Pd₂ZnIn (space group P4/mmm, no. 123) by DFT-r2SCAN => absorption cross section per unit volume of a small sphere in water from 400 to 700 nm 34 μm²/μm³, absorption cross section per unit volume of a small sphere in water from 700 to 1350 nm 2.0 μm²/μm³
ScAg₄ (space group I4/m, no. 87) by DFT-r2SCAN => absorption cross section per unit volume of a small sphere in water from 400 to 700 nm 17 μm²/μm³, absorption cross section per unit volume of a small sphere in water from 700 to 1350 nm 3.7 μm²/μm³
SrRh2Sb2 (space group C2/m) by DFT-r2SCAN => absorption cross section per unit volume of a small sphere in water from 400 to 700 nm 20 μm²/μm³, absorption cross section per unit volume of a small sphere in water from 700 to 1350 nm 7.2 μm²/μm³
bcc Co by DFT-r2SCAN => absorption cross section per unit volume of a small sphere in water from 400 to 700 nm 17 μm²/μm³, absorption cross section per unit volume of a small sphere in water from 700 to 1350 nm 2.3 μm²/μm³
MgAu₆Zn₈ (space group R-3, no. 148) by DFT-r2SCAN => absorption cross section per unit volume of a small sphere in water from 400 to 700 nm 18 μm²/μm³, absorption cross section per unit volume of a small sphere in water from 700 to 1350 nm 4.1 μm²/μm³
MgPd₂In (space group Cmcm, no. 63) by DFT-r2SCAN => absorption cross section per unit volume of a small sphere in water from 400 to 700 nm 36 μm²/μm³, absorption cross section per unit volume of a small sphere in water from 700 to 1350 nm 2.0 μm²/μm³
Sr₂Pd₃CuSi₂ (space group P3m1, no. 156) by DFT-r2SCAN => absorption cross section per unit volume of a small sphere in water from 400 to 700 nm 36 μm²/μm³, absorption cross section per unit volume of a small sphere in water from 700 to 1350 nm 2.5 μm²/μm³
TlSe-type In₀.₅Ga₀.₅Se by r2SCAN+rVV10 => absorption cross section per unit volume of a small sphere in water from 400 to 700 nm 6.3 μm²/μm³, absorption cross section per unit volume of a small sphere in water from 700 to 1350 nm 0.33 μm²/μm³
hexagonal CoNiP (space group P-62m, no. 189) by DFT-r2SCAN => absorption cross section per unit volume of a small sphere in water from 400 to 700 nm 13 μm²/μm³, absorption cross section per unit volume of a small sphere in water from 700 to 1350 nm 4.2 μm²/μm³
Ba₂NiIrGa₆ (space group R-3m, no. 166) by DFT-r2SCAN => absorption cross section per unit volume of a small sphere in water from 400 to 700 nm 14 μm²/μm³, absorption cross section per unit volume of a small sphere in water from 700 to 1350 nm 4.8 μm²/μm³
In₅SnBi₂ (space group Pbam, no. 55) by r2SCAN+rVV10 => absorption cross section per unit volume of a small sphere in water from 400 to 700 nm 6.1 μm²/μm³, absorption cross section per unit volume of a small sphere in water from 700 to 1350 nm 1.5 μm²/μm³
WPdAu (space group P4/nmm) by DFT-r2SCAN => absorption cross section per unit volume of a small sphere in water from 400 to 700 nm 13 μm²/μm³, absorption cross section per unit volume of a small sphere in water from 700 to 1350 nm 3.8 μm²/μm³